Within r²SCAN, rhombohedral SrHgO$_{2}$ (R-3m, rhombohedral) is found to have an absolute value of eQV_zz/h at the oxygen nucleus of 8.30 MHz and a highest ν$_{NQR}$(O) of 2.49 MHz.

Within r²SCAN, rhombohedral CsAsF$_{6}$ (R-3, rhombohedral) is found to have an absolute value of eQV_zz/h at the arsenic nucleus of 2.11 MHz, a highest ν$_{NQR}$(As) of 1.06 MHz, a F-site V$_{zz}$ of 19.6 ×10²¹ V/m² and a quadrupole asymmetry parameter for fluorine of 0.05.

Within r2SCAN+rVV10, orthorhombic BaSrMgSb$_{2}$ (Cmc2$_{1}$, orthorhombic) is found to have an absolute value of eQV_zz/h at the strontium nucleus of 23.4 MHz, a highest ν$_{NQR}$(Sr) of 3.89 MHz, a Mg-site V$_{zz}$ of -0.75 ×10²¹ V/m², a quadrupole asymmetry parameter for magnesium of 0.96, an absolute value of eQV_zz/h at the magnesium nucleus of 3.60 MHz and a highest ν$_{NQR}$(Mg) of 0.959 MHz.

Within r²SCAN, LaNi2Ga2 (Fddd) is found to have an absolute value of eQV_zz/h at the nickel nucleus of 16.3 MHz, a highest ν$_{NQR}$(Ni) of 9.17 MHz, a Ga-site V$_{zz}$ of 8.95 ×10²¹ V/m², a quadrupole asymmetry parameter for gallium of 0.34, an absolute value of eQV_zz/h at the gallium nucleus of 37.0 MHz and a highest ν$_{NQR}$(Ga) of 18.9 MHz.

Within r²SCAN, tetragonal Ti$_{2}$Ni$_{2}$AlSb (I-42d, tetragonal) is found to have an absolute value of eQV_zz/h at the nickel nucleus of 13.6 MHz, a highest ν$_{NQR}$(Ni) of 7.71 MHz, an Al-site V$_{zz}$ of -0.37 ×10²¹ V/m², a quadrupole asymmetry parameter for aluminum of 0.00, an absolute value of eQV_zz/h at the aluminum nucleus of 1.31 MHz and a highest ν$_{NQR}$(Al) of 0.393 MHz.

monoclinic Ca$_{2}$NiTa$_{2}$O$_{8}$ (C2/c, monoclinic) was studied in r2SCAN+U, where its absolute value of eQV_zz/h at the nickel nucleus equals 11.7 MHz, its highest ν$_{NQR}$(Ni) equals 5.87 MHz, its Ta-site V$_{zz}$ equals 6.58 ×10²¹ V/m², its quadrupole asymmetry parameter for tantalum equals 0.67, its absolute value of eQV_zz/h at the tantalum nucleus equals 504 MHz and its highest ν$_{NQR}$(Ta) equals 103 MHz.

Within r2SCAN+rVV10, CsRbTlBr3 (P21/m) is found to have an absolute value of eQV_zz/h at the rubidium nucleus of 7.21 MHz, a highest ν$_{NQR}$(Rb) of 3.61 MHz, a Tl-site V$_{zz}$ of 7.28 ×10²¹ V/m² and a quadrupole asymmetry parameter for thallium of 0.45.

Within r2SCAN+rVV10, monoclinic CsPdNpTe$_{3}$ (P2$_{1}$/m, monoclinic) is found to have an absolute value of eQV_zz/h at the palladium nucleus of 169 MHz and a highest ν$_{NQR}$(Pd) of 45.4 MHz.

C18H18FNO (P-1) was studied in r2SCAN+rVV10, where its absolute value of eQV_zz/h at the nitrogen nucleus equals 5.05 MHz, its highest ν$_{NQR}$(N) equals 3.96 MHz, its F-site V$_{zz}$ equals 27.4 ×10²¹ V/m² and its quadrupole asymmetry parameter for fluorine equals 0.13.

Sc2CuAl3 (R-3m) was studied in r²SCAN, where its absolute value of eQV_zz/h at the copper nucleus equals 8.20 MHz, its highest ν$_{NQR}$(Cu) equals 4.10 MHz, its Al-site V$_{zz}$ equals 0.87 ×10²¹ V/m², its quadrupole asymmetry parameter for aluminum equals 0.63, its absolute value of eQV_zz/h at the aluminum nucleus equals 3.09 MHz and its highest ν$_{NQR}$(Al) equals 0.868 MHz.

monoclinic SrBiAlS$_{4}$ (P2$_{1}$/m, monoclinic) was studied in r2SCAN+rVV10, where its absolute value of eQV_zz/h at the bismuth nucleus equals 302 MHz, its highest ν$_{NQR}$(Bi) equals 50.0 MHz, its Al-site V$_{zz}$ equals -0.67 ×10²¹ V/m², its quadrupole asymmetry parameter for aluminum equals 0.18, its absolute value of eQV_zz/h at the aluminum nucleus equals 2.37 MHz and its highest ν$_{NQR}$(Al) equals 0.706 MHz.

C24H34Cl4N2O4Ti (P-1) was studied in r2SCAN+rVV10, where its absolute value of eQV_zz/h at the titanium nucleus equals 43.0 MHz and its highest ν$_{NQR}$(Ti) equals 9.17 MHz.

rhombohedral NiCu$_{3}$ (R-3m, rhombohedral) was studied in r²SCAN, where its absolute value of eQV_zz/h at the copper nucleus equals 5.37 MHz and its highest ν$_{NQR}$(Cu) equals 2.71 MHz.

Within r²SCAN, CrMn2Ni (P4/mmm) is found to have an absolute value of eQV_zz/h at the manganese nucleus of 5.06 MHz, a highest ν$_{NQR}$(Mn) of 1.52 MHz, a Ni-site V$_{zz}$ of 2.13 ×10²¹ V/m², a quadrupole asymmetry parameter for nickel of 0.00, an absolute value of eQV_zz/h at the nickel nucleus of 8.34 MHz and a highest ν$_{NQR}$(Ni) of 4.17 MHz.

Mg2Ir2Zn (Immm) was studied in r²SCAN, where its absolute value of eQV_zz/h at the zinc nucleus equals 33.6 MHz and its highest ν$_{NQR}$(Zn) equals 9.27 MHz.

tetragonal Sc$_{4}$BiSb$_{2}$ (I-42d, tetragonal) was studied in r²SCAN, where its absolute value of eQV_zz/h at the bismuth nucleus equals 109 MHz, its highest ν$_{NQR}$(Bi) equals 18.2 MHz, its Sb-site V$_{zz}$ equals 4.28 ×10²¹ V/m², its quadrupole asymmetry parameter for antimony equals 0.54, its absolute value of eQV_zz/h at the antimony nucleus equals 56.1 MHz and its highest ν$_{NQR}$(Sb) equals 16.0 MHz.

Within r²SCAN, hexagonal ZrIrGa (P-62m, hexagonal) is found to have an absolute value of eQV_zz/h at the gallium nucleus of 13.6 MHz and a highest ν$_{NQR}$(Ga) of 6.82 MHz.

BaVO(H2PO4)(PO4)·H2O (P21/c) was studied in r2SCAN+U, where its absolute value of eQV_zz/h at the vanadium nucleus equals 5.47 MHz and its highest ν$_{NQR}$(V) equals 1.17 MHz.

BaAuGe (P-6m2) was studied in r²SCAN, where its absolute value of eQV_zz/h at the germanium nucleus equals 31.6 MHz and its highest ν$_{NQR}$(Ge) equals 5.26 MHz.

Within r²SCAN, tetragonal Ca$_{2}$Pt$_{4}$ZnSb$_{3}$ (P-4m2, tetragonal) is found to have an absolute value of eQV_zz/h at the zinc nucleus of 4.80 MHz and a highest ν$_{NQR}$(Zn) of 1.44 MHz.

tetragonal Cu$_{5}$Ga$_{2}$Al (I4/mmm, tetragonal) was studied in r²SCAN, where its absolute value of eQV_zz/h at the aluminum nucleus equals 1.03 MHz and its highest ν$_{NQR}$(Al) equals 0.308 MHz.

orthorhombic RuZn$_{2}$Al (Immm, orthorhombic) was studied in r²SCAN, where its absolute value of eQV_zz/h at the zinc nucleus equals 9.91 MHz, its highest ν$_{NQR}$(Zn) equals 2.96 MHz, its Al-site V$_{zz}$ equals 3.73 ×10²¹ V/m², its quadrupole asymmetry parameter for aluminum equals 0.60, its absolute value of eQV_zz/h at the aluminum nucleus equals 13.2 MHz and its highest ν$_{NQR}$(Al) equals 3.74 MHz.

orthorhombic Na$_{2}$GaCrF$_{8}$ (Cmmm, orthorhombic) was studied in r2SCAN+U, where its absolute value of eQV_zz/h at the gallium nucleus equals 42.0 MHz, its highest ν$_{NQR}$(Ga) equals 22.4 MHz, its Cr-site V$_{zz}$ equals -8.05 ×10²¹ V/m², its quadrupole asymmetry parameter for chromium equals 0.33, its absolute value of eQV_zz/h at the chromium nucleus equals 29.2 MHz and its highest ν$_{NQR}$(Cr) equals 14.9 MHz.

Within r²SCAN, orthorhombic HfPd$_{2}$Zn (Pmmn, orthorhombic) is found to have an absolute value of eQV_zz/h at the palladium nucleus of 37.6 MHz, a highest ν$_{NQR}$(Pd) of 10.2 MHz, a Zn-site V$_{zz}$ of 2.02 ×10²¹ V/m², a quadrupole asymmetry parameter for zinc of 0.22, an absolute value of eQV_zz/h at the zinc nucleus of 5.97 MHz and a highest ν$_{NQR}$(Zn) of 1.77 MHz.

orthorhombic BaInGa$_{2}$Ge (Imm2, orthorhombic) was studied in r²SCAN, where its absolute value of eQV_zz/h at the indium nucleus equals 107 MHz, its highest ν$_{NQR}$(In) equals 16.8 MHz, its Ge-site V$_{zz}$ equals 1.84 ×10²¹ V/m², its quadrupole asymmetry parameter for germanium equals 0.93, its absolute value of eQV_zz/h at the germanium nucleus equals 8.72 MHz and its highest ν$_{NQR}$(Ge) equals 1.34 MHz.

Within r²SCAN, orthorhombic EuPdZn (Pnma, orthorhombic) is found to have an absolute value of eQV_zz/h at the palladium nucleus of 103 MHz, a highest ν$_{NQR}$(Pd) of 29.1 MHz, a Zn-site V$_{zz}$ of 2.53 ×10²¹ V/m², a quadrupole asymmetry parameter for zinc of 0.37, an absolute value of eQV_zz/h at the zinc nucleus of 7.47 MHz and a highest ν$_{NQR}$(Zn) of 2.18 MHz.

Within r²SCAN, tetragonal HfCuGaGe (P4/nmm, tetragonal) is found to have an absolute value of eQV_zz/h at the copper nucleus of 0.827 MHz, a highest ν$_{NQR}$(Cu) of 0.414 MHz, a Ga-site V$_{zz}$ of -3.68 ×10²¹ V/m², a quadrupole asymmetry parameter for gallium of 0.00, an absolute value of eQV_zz/h at the gallium nucleus of 15.2 MHz and a highest ν$_{NQR}$(Ga) of 7.61 MHz.

Within r2SCAN+rVV10, orthorhombic RbCuScSe$_{3}$ (Cmcm, orthorhombic) is found to have an absolute value of eQV_zz/h at the copper nucleus of 15.9 MHz, a highest ν$_{NQR}$(Cu) of 8.35 MHz, a Sc-site V$_{zz}$ of 1.54 ×10²¹ V/m², a quadrupole asymmetry parameter for scandium of 0.66, an absolute value of eQV_zz/h at the scandium nucleus of 8.21 MHz and a highest ν$_{NQR}$(Sc) of 1.68 MHz.

monoclinic Zr$_{4}$CoCuAs$_{2}$ (Pm, monoclinic) was studied in r²SCAN, where its absolute value of eQV_zz/h at the copper nucleus equals 17.6 MHz and its highest ν$_{NQR}$(Cu) equals 9.99 MHz.

monoclinic Sr$_{2}$Rh$_{3}$Sb$_{2}$ (C2/m, monoclinic) was studied in r²SCAN, where its absolute value of eQV_zz/h at the antimony nucleus equals 49.6 MHz and its highest ν$_{NQR}$(Sb) equals 13.9 MHz.

monoclinic Tl$_{2}$PbIn$_{2}$Br$_{6}$ (C2/m, monoclinic) was studied in r2SCAN+rVV10, where its absolute value of eQV_zz/h at the indium nucleus equals 17.6 MHz and its highest ν$_{NQR}$(In) equals 2.92 MHz.

Within r²SCAN, tetragonal CaNiRh$_{2}$B (P4/mmm, tetragonal) is found to have an absolute value of eQV_zz/h at the boron nucleus of 0.181 MHz and a highest ν$_{NQR}$(B) of 0.091 MHz.